Compound, Space group, System, Method, Remark, Result
SrAuZn2In, Imm2, -, DFT-r2SCAN, -, ε_2 at 0.5 eV excluding the intraband (Drude) term 58; ε_2 at 0.75 eV excluding the intraband (Drude) term 25; ε_2 at 1 eV excluding the intraband (Drude) term 28; ε_2 at 1.25 eV excluding the intraband (Drude) term 27; ε_2 at 1.5 eV excluding the intraband (Drude) term 23; ε_2 at 2 eV excluding the intraband (Drude) term 14
MnNi4Ge, C2/m, -, DFT-r2SCAN, -, resistivity–mean free path product along the worst axis 29.3 ×10⁻¹⁶ Ω m²
Cd2ZnO3, Cc, at 5 GPa, r2SCAN+D4, -, calculated band gap 0.2 eV
MnRhGeO6, P42nm, -, r2SCAN+U, -, electron effective mass in the ab plane 5.2 mₑ; m_e* along c 7.7 mₑ
La3Au2Sn4, C2/m, -, HSEsol, -, atomic volume 27 Å³ per atom
Cu2NpI6, C2/m, -, r2SCAN+rVV10, -, μ_Cu -0.19 Bohr magnetons; μ_Np 3.67 Bohr magnetons
In2ZrBr6, P-3m1, -, MS2, -, calculated band gap 2.2 eV
YAgO2, P63/mmc, -, "r2SCAN, quasi-harmonic to first order", -, α_V/3 at 300 K (r2SCAN) 3.7 ×10⁻⁶ K⁻¹; linear thermal expansivity α averaged from 300 K to 1000 K using the r2SCAN meta-GGA 4.8 ×10⁻⁶ K⁻¹; average Grüneisen parameter at 300 K (r2SCAN) 0.58; thermal pressure coefficient αK_T at 300 K calculated with r²SCAN 1.22 MPa/K
Na3Sr2EuBiAs2, Amm2, -, r2SCAN+rVV10, -, E_hull 34 meV/atom; cohesive energy 3.03 eV/atom; volumetric mass density 4.95 g/cm³; formation energy E_f calculated with spin–orbit coupling (SOC) -0.984 eV/atom
"amorphous O-Ge (33.3 at.% Ge, balance O)", -, Rh-for-Ge substitution (RhGe), DFT-HSE06, this method failed its lab check; a learned potential made the glass; often metastable, "std. dev. of the -1/-2 charge transition level (above VBM, over sites) 0.44 eV"
Ti2Fe2Rh2ZnAl, P-4m2, -, DFT-PBEsol, -, ΔH_f -0.6 eV/atom
(Cu0.9375Au0.0625)2O, Pn-3m, random substitutional alloy, DFT-HSE06, -, calculated band gap with SOC 1.83 eV; calculated E_g bowing factor 0.65 eV; E_g bowing b including spin-orbit effects 0.54 eV